| formula | space group | method | remark | result |
|---|---|---|---|---|
| As2 Cr1 Hf1 | P-3m1, no. 164 | r²SCAN | - | mean Bader charge (Hf) 1.70 e; mean Bader charge (Cr) 0.98 e; mean Bader charge (As) -1.34 e |
| amorphous Ge16In13Se71 | - | r²SCAN | a learned potential made the glass | static dielectric constant 10.663 |
| P6 Si1 Tm8(100) surface | Fm-3m, no. 225 | r²SCAN | - | surface energy 0.9 J/m² |
| Lu1 Ni1 | Pnma, no. 62 | r²SCAN | - | states at the Fermi level 0.58 per eV per atom |